Calculations on CaCu5-type GdFe5 (P6/mmm) with r2SCAN yield a unit-cell volume of 90.78 Å³ and a number of formula units Z of 1.